DFT results

## Li3LaI3Br3 in P1, triclinic
r2SCAN+rVV10 results
magnetization M: 0.0 μB/atom